First-principles data

Q: What does r2SCAN+rVV10 give for the Ga₂O₃(101̄1) (R3̄c)/SrCaGe(100) (Pnma) interface?
A: The work of separation per unit area is 2.28 J m⁻², the shortest distance across the interface is 2.18 Å and the interface dipole is 2.80 eV.

Q: What does r2SCAN+rVV10 give for the Nb₅N₆(0001) (P6₃/mcm)/NiSb₂(101) (Pnnm) interface?
A: The work of separation per unit area is 1.88 J m⁻², the shortest distance across the interface is 2.55 Å and the contact potential is -1.26 eV.

Task: estimate the r2SCAN+rVV10 result for F-43m InAs(111)A on R-3 NiTiO3(0001).
Answer: work of separation per unit area 1.08 J m⁻², shortest distance across the interface 2.27 Å and interface dipole -0.07 eV

Q: What does r2SCAN+rVV10 give for Cd(0001)/Ni₂B(101) (CuAl2 structure)?
A: The interface separation energy is 2.35 J m⁻², the min(W_sep, 2γ_metal) is 0.92 J m⁻², the Young contact angle θY is 0 deg and the interfacial separation is 1.99 Å.

Task: estimate the r2SCAN+rVV10 result for the BaAgP(0001) (P6₃/mmc)/NaLuS₂(0001) (R3̄m) interface.
Answer: work of separation per unit area 1.26 J m⁻², shortest distance across the interface 2.80 Å and interface dipole 0.79 eV

Task: estimate the r2SCAN+rVV10 result for the WC(101̄1) (P6̄m2)/WB₂(101̄2) (P6₃/mmc) interface.
Answer: work of separation per unit area 4.77 J m⁻², shortest distance across the interface 2.06 Å and contact potential -0.633 eV

Q: What does r2SCAN+rVV10 give for I41/amd Mo2N(001) on P42/mmc PtS(101) (remark: this method failed a lab check: work of separation)?
A: The work of separation per unit area is 2.50 J m⁻².

Q: What does r2SCAN+rVV10 give for the ZrNi₃(101̄1) (P6₃/mmc)/GdNbO₄(110) (C2/c) interface (remark: this method failed a lab check: work of separation)?
A: The work of separation per unit area is 2.16 J m⁻².

Task: estimate the r2SCAN+rVV10 result for P21212 Pd7Se4(100) on Pmc21 AlGaN2(100) [wurtzite (11-20)] (remark: this method failed a lab check: work of separation).
Answer: work of separation per unit area 1.81 J m⁻²

Task: estimate the r2SCAN+rVV10 result for C2/m NbAs2(001) on Pnma Ru2Si(001).
Answer: work of separation per unit area 3.73 J m⁻², shortest distance across the interface 2.40 Å and contact potential -0.65 eV

Task: estimate the r2SCAN+rVV10 result for the Mo₃B₂(100) (P4/mbm)/Bi(011̄2) (R3̄m) interface.
Answer: work of separation per unit area 2.52 J m⁻², shortest distance across the interface 2.54 Å and contact potential -0.303 eV

Q: What does r2SCAN+rVV10 give for the ScAlN₂(100) (Pmc2₁) [wurtzite (11-20)]/Ge₂ON₂(100) (Cmc2₁) interface?
A: The work of separation per unit area is 3.59 J m⁻², the shortest distance across the interface is 1.79 Å and the interface dipole is -2.71 eV.

Task: estimate the r2SCAN+rVV10 result for the Ti₂O(101̄0) (P3̄m1)/BaSnO₃(100) (Pm3̄m) interface (remark: this method failed a lab check: work of separation).
Answer: work of separation per unit area 4.00 J m⁻²

Q: What does r2SCAN+rVV10 give for the Ta₂Se(001) (P4/nmm)/BaNiF₆(112̄0) (R3̄m) interface (remark: this method failed a lab check: work of separation)?
A: The work of separation per unit area is 1.07 J m⁻².

Q: What does r2SCAN+rVV10 give for Cmcm CrB(010) on Im-3m Mo(100)?
A: The work of separation per unit area is 5.20 J m⁻², the shortest distance across the interface is 2.14 Å and the contact potential is 0.96 eV.

Task: estimate the r2SCAN+rVV10 result for bilayer CuSe2Cl.
Answer: separation energy per unit area 0.283 J m⁻², tangential interface stiffness (Kt) 21.1 GPa/nm and gap between the layers' outermost nuclei 2.308 Å

Q: What does r2SCAN+rVV10 give for the Ge₂Sb₂Te₅(0001) (P3̄m1)/Al₂O₃(0001) (R3̄c) interface?
A: The work of separation per unit area is 0.43 J m⁻², the shortest distance across the interface is 2.98 Å and the interface dipole is -0.68 eV.

Q: What does r2SCAN+rVV10 give for the PtP₂(110) (Pa3̄)/Si₃N₄(101̄0) (P31c) interface?
A: The work of separation per unit area is 1.95 J m⁻², the shortest distance across the interface is 1.68 Å and the interface dipole is 0.46 eV.

Task: estimate the r2SCAN+rVV10 result for the YVO₄(100) (I4₁/amd)/GaS(0001) (P6₃/mmc) interface.
Answer: work of separation per unit area 0.319 J m⁻², shortest distance across the interface 2.95 Å and interface dipole 0.112 eV

Q: What does r2SCAN+rVV10 give for W(110)/BeO(112̄0) (wurtzite structure) (remark: this method failed a lab check: a work of adhesion's change between two substrates)?
A: The interface separation energy is 1.23 J m⁻², the min(W_sep, 2γ_metal) is 1.23 J m⁻² and the Young contact angle θY is 133 deg.

Q: What does r2SCAN+rVV10 give for the ZrTe₅(010) (Cmcm)/MoP(101̄1) (P6̄m2) interface?
A: The work of separation per unit area is 0.87 J m⁻², the shortest distance across the interface is 2.64 Å and the contact potential is 0.12 eV.

Task: estimate the r2SCAN+rVV10 result for the TbMg(100) (Pm3̄m)/Mn₃Ga(001) (I4/mmm) interface.
Answer: work of separation per unit area 2.54 J m⁻², shortest distance across the interface 3.08 Å and contact potential -1.38 eV

Q: What does r2SCAN+rVV10 give for the CsH(100) (Fm3̄m)/BaAgP(101̄0) (P6₃/mmc) interface?
A: The work of separation per unit area is 0.705 J m⁻², the shortest distance across the interface is 1.80 Å and the interface dipole is -3.00 eV.

Task: estimate the r2SCAN+rVV10 result for the Sb(0001) (R3̄m)/Nb(110) (Im3̄m) interface, lattice match 2.
Answer: work of separation per unit area 2.26 J m⁻², shortest distance across the interface 2.74 Å and contact potential -0.213 eV

Task: estimate the r2SCAN+rVV10 result for the Mg(0001) (P6₃/mmc)/NiTe₂(0001) (P3̄m1) interface.
Answer: work of separation per unit area 1.09 J m⁻², shortest distance across the interface 2.81 Å and contact potential -0.798 eV

Task: estimate the r2SCAN+rVV10 result for Os(0001) on GaN(10−10) (wurtzite structure) (remark: this method failed its lab check).
Answer: interface separation energy 2.50 J m⁻², min(W_sep, 2γ_metal) 2.50 J m⁻² and Young contact angle θY 108 deg

Task: estimate the r2SCAN+rVV10 result for the Sb₂TeSe₂(0001) (R3m)/MgI₂(0001) (P3̄m1) interface.
Answer: work of separation per unit area 0.237 J m⁻², shortest distance across the interface 4.15 Å and interface dipole 0.0366 eV

Task: estimate the r2SCAN+rVV10 result for the ZnTe(100) (F4̄3m)/GeTe(100) (Fm3̄m) interface, lattice match 2.
Answer: work of separation per unit area 0.568 J m⁻², shortest distance across the interface 2.92 Å and interface dipole 0.276 eV

Q: What does r2SCAN+rVV10 give for P63/mmc YSF(10-10) on P4mm BaTiO3(100), fit 2?
A: The work of separation per unit area is 0.593 J m⁻², the shortest distance across the interface is 2.18 Å and the interface dipole is 0.130 eV.

Q: What does r2SCAN+rVV10 give for I4/m Nb5Te4(110) on P-1 CaGe2O5(10-1) (remark: this method failed a lab check: work of separation)?
A: The work of separation per unit area is 1.20 J m⁻².

Task: estimate the r2SCAN+rVV10 result for the Dy₂O₃(110) (Ia3̄)/HfO₂(110) (Fm3̄m) interface.
Answer: work of separation per unit area 3.40 J m⁻², shortest distance across the interface 2.08 Å and interface dipole -1.19 eV

Q: What does r2SCAN+rVV10 give for Fd-3m LaRh2(100) on I-4 Cu2ZnSnS4(100) (remark: this method failed a lab check: work of separation)?
A: The work of separation per unit area is 2.75 J m⁻².